First-principles data

Crystal & Symmetry & Theory & Result \\
\hline
Mo4NbTa & P-3m1 & PET-OMat-S (machine-learned potential) & cell volume 99.09 Å³; number of formula units Z 1 \\
C11H15CuCl2N2O2 & P1 & r²SCAN+D3(BJ)-ATM & unit cell volume 321.3 Å³; number of formula units Z 1 \\
ZrZnCu2S4 & I-42m & GGA-PBE & cell volume V 326.1 Å³; number of atoms in the cell 16 \\
Cs3Br2Cl & Cmcm & r²SCAN & unit cell volume (24 atoms) 1122 Å³ \\
Sn6Cu2Ni3Co & P-3m1 & GGA-PBE & cell volume 222.1 Å³; number of formula units Z 1 \\
Sn2ZnO3 & P4/nmm & LDA & cell volume (Z = 2) 196.5 Å³ \\
GeSb2Te4 & I-4m2 & GGA-PBE & volume of the conventional unit cell (14 atoms) 450.4 Å³ \\
Mg3Ir4Si & I4/mmm & HSE & conventional cell volume 222.0 Å³; number of formula units Z 2; volume per atom 13.88 Å³ \\
tetragonal Ni3Ta & - & r²SCAN & volume of the conventional unit cell 96.04 Å³; number of formula units Z 2; volume per atom 12.01 Å³ \\
Mo3Rh4Ir & Cmm2 & PET-OMat-S (machine-learned potential) & cell volume V (Z = 2) 235.1 Å³ \\
NiPbH6 & R-3m & PET-OMat-S (machine-learned potential) & volume of the unit cell (hexagonal axes, 24 atoms) 225.6 Å³; volume per atom 9.400 Å³ \\
HgSr & Pm-3m & MACE-MPA-0 (machine-learned potential) & volume of the unit cell (Z = 1) 65.57 Å³ \\
SrS & R3m & r²SCAN & volume of the unit cell (hexagonal axes, 12 atoms) 333.6 Å³ \\
GeSi3O8 & C2 & rigid-ion Morse (force field) & unit cell volume (24 atoms) 347.7 Å³; volume per atom 14.49 Å³ \\
TiBaTeO6 & P312 & r²SCAN & unit cell volume 136.3 Å³; number of formula units Z 1 \\
In2PSb & I-42d & HSE & unit cell volume 479.6 Å³; number of atoms in the cell 16; volume per atom 29.98 Å³ \\
AlZn7 & I4/mmm & r²SCAN & volume of the unit cell 233.4 Å³; number of formula units Z 2; volume per atom 14.59 Å³ \\
Tl2SrP2 & P6_3/mmc & TM & cell volume 272.9 Å³; number of atoms in the cell 10 \\
Au2LaSi2 & I4/mmm & PET-MAD-S 1.6 (machine-learned potential) & unit cell volume 194.8 Å³; number of formula units Z 2 \\
GaPt & Pnma & r²SCAN & unit cell volume 133.5 Å³; number of formula units Z 4 \\
SnGe & P6_3/mmc & PET-OMat-S (machine-learned potential) & volume of the unit cell 101.5 Å³; number of atoms in the cell 4; volume per atom 25.37 Å³ \\
PbCdTeO6 & P312 & MACE-MPA-0 (machine-learned potential) & unit cell volume (Z = 1) 127.1 Å³; volume per atom 14.12 Å³ \\
AlGa5Zn2 & Immm & r²SCAN & unit cell volume 265.0 Å³; number of atoms in the cell 16 \\
GaIn5P5Sb & P3m1 & r²SCAN & unit cell volume 315.4 Å³; number of atoms in the cell 12 \\